DFT results

AgBi2CuO2Se2 (space group P-4m2)
functional: r2SCAN+SOC
remark: The undoped crystal's own electrons and holes change the coefficient by 10 μV/K or more up to 10¹⁹ per cm³ at 600 K and up to 10²⁰ at 900 K, and the second set's often at heavier doping and lower temperature too. Those values, of which some even have their sign reversed, hang on the gap, and on giving electrons and holes the same relaxation time. r2SCAN usually makes a gap too narrow. HSE06 gives these bands a gap of 0.83 eV
undoped conductivity over relaxation time (a, 300 K): 0.0015 ×10¹⁸ per Ω m s
undoped conductivity over relaxation time (a, 600 K): 0.23 ×10¹⁸ per Ω m s
undoped conductivity over relaxation time (a, 900 K): 1.5 ×10¹⁸ per Ω m s
undoped conductivity over relaxation time (c, 300 K): 0.00064 ×10¹⁸ per Ω m s
undoped conductivity over relaxation time (c, 600 K): 0.068 ×10¹⁸ per Ω m s
undoped conductivity over relaxation time (c, 900 K): 0.32 ×10¹⁸ per Ω m s

orthorhombic Te2W
functional: r2SCAN+SOC
remark: The undoped crystal's own electrons and holes change the coefficient by 10 μV/K or more up to 10²⁰ per cm³ at 300 K, up to 10²¹ at 600 K and up to 10²¹ at 900 K, and the second set's often at heavier doping and lower temperature too. Those values, of which some even have their sign reversed, hang on the overlap, and on giving electrons and holes the same relaxation time. r2SCAN can close a real gap. HSE06 gives these bands no gap
undoped conductivity over relaxation time (300 K): 8.1 ×10¹⁸ per Ω m s
undoped conductivity over relaxation time (600 K): 13 ×10¹⁸ per Ω m s
undoped conductivity over relaxation time (900 K): 20 ×10¹⁸ per Ω m s

cubic AuIn5S8 (space group F-43m, cubic)
functional: HSE06+SOC
undoped conductivity over relaxation time (600 K): 0.064 ×10¹⁸ per Ω m s
undoped conductivity over relaxation time (900 K): 0.57 ×10¹⁸ per Ω m s

tetragonal Ga2PSb (space group P-4m2, tetragonal)
functional: HSE06+SOC
undoped conductivity over relaxation time (600 K): 0.0025 ×10¹⁸ per Ω m s
undoped conductivity over relaxation time (900 K): 0.053 ×10¹⁸ per Ω m s

orthorhombic CuS2ScSeSr (space group Cmcm, orthorhombic)
functional: r2SCAN+SOC
remark: The undoped crystal's own electrons and holes change the coefficient by 10 μV/K or more up to 10¹⁸ per cm³ at 900 K, and the second set's often at heavier doping and lower temperature too. Those values hang on the gap, and on giving electrons and holes the same relaxation time. r2SCAN usually makes a gap too narrow. HSE06 gives these bands a gap of 1.68 eV
undoped conductivity over relaxation time (600 K): 0.00023 ×10¹⁸ per Ω m s
undoped conductivity over relaxation time (900 K): 0.013 ×10¹⁸ per Ω m s

rhombohedral GeSeSn4Te4 (space group R3m, rhombohedral)
functional: r2SCAN+SOC
remark: The undoped crystal's own electrons and holes change the coefficient by 10 μV/K or more up to 10¹⁸ per cm³ at 300 K, up to 10¹⁹ at 600 K and up to 10²⁰ at 900 K, and the second set's often at heavier doping and lower temperature too. Those values, of which some even have their sign reversed, hang on the gap, and on giving electrons and holes the same relaxation time. r2SCAN usually makes a gap too narrow. HSE06 gives these bands a gap of 0.17 eV
undoped conductivity over relaxation time (a, 300 K): 0.27 ×10¹⁸ per Ω m s
undoped conductivity over relaxation time (a, 600 K): 1.8 ×10¹⁸ per Ω m s
undoped conductivity over relaxation time (a, 900 K): 5.0 ×10¹⁸ per Ω m s

Cu4Al (space group P213)
functional: HSE06+SOC
undoped conductivity over relaxation time (300 K): 410 ×10¹⁸ per Ω m s
undoped conductivity over relaxation time (600 K): 410 ×10¹⁸ per Ω m s
undoped conductivity over relaxation time (900 K): 410 ×10¹⁸ per Ω m s

trigonal Bi2Te3 (space group P-3m1, trigonal)
functional: r2SCAN+SOC
remark: The undoped crystal's own electrons and holes change the coefficient by 10 μV/K or more up to 10¹⁹ per cm³ at 300 K, up to 10²⁰ at 600 K and up to 10²⁰ at 900 K, and the second set's often at heavier doping and lower temperature too. Those values, of which some even have their sign reversed, hang on the gap, and on giving electrons and holes the same relaxation time. r2SCAN usually makes a gap too narrow. HSE06 gives these bands a gap of 0.11 eV
undoped conductivity over relaxation time (a, 300 K): 0.59 ×10¹⁸ per Ω m s
undoped conductivity over relaxation time (a, 600 K): 3.4 ×10¹⁸ per Ω m s
undoped conductivity over relaxation time (a, 900 K): 7.2 ×10¹⁸ per Ω m s
undoped conductivity over relaxation time (c, 300 K): 0.096 ×10¹⁸ per Ω m s
undoped conductivity over relaxation time (c, 600 K): 0.56 ×10¹⁸ per Ω m s
undoped conductivity over relaxation time (c, 900 K): 1.3 ×10¹⁸ per Ω m s

triclinic SeTe (space group P1, triclinic)
functional: HSE06+SOC
undoped conductivity over relaxation time (600 K): 0.0012 ×10¹⁸ per Ω m s
undoped conductivity over relaxation time (900 K): 0.043 ×10¹⁸ per Ω m s

hexagonal As5La3Ti (space group P63/mcm, hexagonal)
functional: HSE06+SOC
undoped conductivity over relaxation time (300 K): 230 ×10¹⁸ per Ω m s
undoped conductivity over relaxation time (600 K): 230 ×10¹⁸ per Ω m s
undoped conductivity over relaxation time (900 K): 230 ×10¹⁸ per Ω m s

Ba2Ca2BiAsO (space group I4mm)
functional: r2SCAN+SOC
remark: The undoped crystal's own electrons and holes change the coefficient by 10 μV/K or more up to 10¹⁹ per cm³ at 600 K and up to 10¹⁹ at 900 K, and the second set's often at heavier doping and lower temperature too. Those values hang on the gap, and on giving electrons and holes the same relaxation time. r2SCAN usually makes a gap too narrow. HSE06 gives these bands a gap of 0.39 eV
undoped conductivity over relaxation time (a, 300 K): 0.017 ×10¹⁸ per Ω m s
undoped conductivity over relaxation time (a, 600 K): 0.44 ×10¹⁸ per Ω m s
undoped conductivity over relaxation time (a, 900 K): 1.6 ×10¹⁸ per Ω m s
undoped conductivity over relaxation time (c, 300 K): 0.0012 ×10¹⁸ per Ω m s
undoped conductivity over relaxation time (c, 600 K): 0.029 ×10¹⁸ per Ω m s
undoped conductivity over relaxation time (c, 900 K): 0.090 ×10¹⁸ per Ω m s

W3MoTe6Se2 (space group P3m1)
functional: HSE06+SOC
undoped conductivity over relaxation time (a, 300 K): 0.0088 ×10¹⁸ per Ω m s
undoped conductivity over relaxation time (a, 600 K): 0.35 ×10¹⁸ per Ω m s
undoped conductivity over relaxation time (a, 900 K): 1.4 ×10¹⁸ per Ω m s

rhombohedral Ag4Sb2Sr (space group R-3m, rhombohedral)
functional: r2SCAN+SOC
remark: The undoped crystal's own electrons and holes change the coefficient by 10 μV/K or more up to 10²¹ per cm³ at 300 K, up to 10²¹ at 600 K and up to 10²¹ at 900 K, and the second set's often at heavier doping and lower temperature too. Those values, of which some even have their sign reversed, hang on the overlap, and on giving electrons and holes the same relaxation time. r2SCAN can close a real gap. HSE06 gives these bands no gap
undoped conductivity over relaxation time (a, 300 K): 95 ×10¹⁸ per Ω m s
undoped conductivity over relaxation time (a, 600 K): 97 ×10¹⁸ per Ω m s
undoped conductivity over relaxation time (a, 900 K): 99 ×10¹⁸ per Ω m s
undoped conductivity over relaxation time (c, 300 K): 85 ×10¹⁸ per Ω m s
undoped conductivity over relaxation time (c, 600 K): 86 ×10¹⁸ per Ω m s
undoped conductivity over relaxation time (c, 900 K): 88 ×10¹⁸ per Ω m s

trigonal CdMg4Te5 (space group P3m1, trigonal)
functional: r2SCAN+SOC
undoped conductivity over relaxation time (a, 900 K): 2.3e-05 ×10¹⁸ per Ω m s

rhombohedral Ag3S8Sc3Ti (space group R-3m, rhombohedral)
functional: HSE06+SOC
undoped conductivity over relaxation time (a, 900 K): 0.0010 ×10¹⁸ per Ω m s
undoped conductivity over relaxation time (c, 900 K): 0.00075 ×10¹⁸ per Ω m s

orthorhombic BeHg2Te3 (space group Cmc21, orthorhombic)
functional: r2SCAN+SOC
remark: The undoped crystal's own electrons and holes change the coefficient by 10 μV/K or more up to 10¹⁸ per cm³ at 900 K, and the second set's often at heavier doping and lower temperature too. Those values hang on the gap, and on giving electrons and holes the same relaxation time. r2SCAN usually makes a gap too narrow. HSE06 gives these bands a gap of 0.93 eV
undoped conductivity over relaxation time (c, 300 K): 6.7e-06 ×10¹⁸ per Ω m s
undoped conductivity over relaxation time (c, 600 K): 0.0061 ×10¹⁸ per Ω m s
undoped conductivity over relaxation time (c, 900 K): 0.069 ×10¹⁸ per Ω m s